Within DFT (r2SCAN), monoclinic PtPdSr2 (space group P21/m) is found to have a Pd-site V_zz of 7.40 ×10²¹ V/m², a η of the EFG at Pd of 0.57, a modulus of the palladium nuclear quadrupole coupling e²Qq/h of 118 MHz and a maximum palladium nuclear quadrupole resonance (NQR) frequency of 33.6 MHz.